Calculations on gallium incorporated on the germanium sublattice (Ga_Ge) in VWGeSi3 [P4mm, #99] (sublattice concentration 1/4) with HSE06 yield an average DOS within approximately ±0.4 eV of the Fermi level of 0.270 states/eV per atom. With r2SCAN, we obtain for a fluorine–aluminum defect pair (FO–AlMg) in MgO a lowest calculated energy vs. the NN pair (charge +2, separation 3.64 Å) of -0.28 eV and a lowest calculated energy vs. the NN pair (charge +2, separation 4.7 Å) of -0.27 eV. Calculations on Cs2Rb3IO6 [C2/m, #12] with r2SCAN yield an O 2p orbital occupancy per atom of 5.2 and a normalized first moment of the occupied O 2p projected density of states about the VBM of -1.57 eV. With r2SCAN, we obtain for the random-alloy phase of Zr2.25Sc0.75Fe2Si3 [Cmcm, #63] an energy of mixing of 6.0 meV per atom, an interaction parameter Ω of 0.086 eV per shared site, a volumetric mass density of 5.64 g/cm³ and a relative excess volume V^E/V_Vegard of 0.0 %. Calculations on MnCr2SiSe6 [R3] with PBEsol yield an average DOS within approximately ±0.2 eV of the Fermi level of 0.408 states/eV per atom, a spin polarization near E_F of 49.67 % and a max. atomic spin moment m_s of 3.489 Bohr magnetons. With r²SCAN+rVV10, we obtain for BaHfZnAs3 [P21/m, #11] a magnitude of the Hf quadrupole coupling constant of 690 MHz, a highest-frequency Hf NQR line of 143 MHz, a V_zz at the Zn nucleus of 1.69 ×10²¹ V/m², an EFG asymmetry (Zn) of 0.66, a magnitude of the Zn quadrupole coupling constant of 4.97 MHz and a highest-frequency Zn NQR line of 1.39 MHz. With r2SCAN, we obtain for the Mg2CuGa4 (104) surface [P4/mmm, #123] a surface energy γ of 0.70 J m⁻². With PBEsol, we obtain for In5AlAs2Sb4 [P3m1, #156] a min. optical phonon freq. at Γ (imag. as negative) of 23.93 cm⁻¹. Calculations on Mg5Rh6Zn [Immm] with r2SCAN yield a bare plasma frequency ω_pl of 6.26 eV, a Fermi velocity v_F (rms) of 6.89 ×10⁵ m/s, a figure of merit ρ_0λ of 8.90 ×10⁻¹⁶ Ω m², a lowest plasma frequency ω_p of 6.00 eV, a maximum plasma frequency of 6.38 eV and an electrical resistivity times electron mean free path (ρ·λ) for transport along the best axis of 8.48 ×10⁻¹⁶ Ω m². With an optimally tuned hybrid with spin-orbit coupling, we obtain for Pb2Ti3O8 [C2/m, #12] a calculated bandgap of 2.91 eV. With r²SCAN+rVV10, we obtain for ScNiZn3Bi4 [P21/m, #11] a V/N of 23.0 Å³/atom. With r²SCAN+rVV10, we obtain for the (103) surface of Mg7Au2In [I4/mmm] a surface energy γ of 0.94 J m⁻².